Calculated properties

formula  symmetry  functional  result
Rb2NaYSb2  P-4m2  r2SCAN+rVV10  ρ_calc 3.87 g/cm^3; formation energy ΔE_cp relative to the most competing phases 9 meV/atom; atomisation energy per atom 2.95 eV atom⁻¹
tetragonal KPt2B2H  P4/mmm, No. 123  r²SCAN  ρ_calc 8.07 g/cm^3; atomisation energy per atom 4.78 eV atom⁻¹; density of states at the Fermi level 0.04 per eV per atom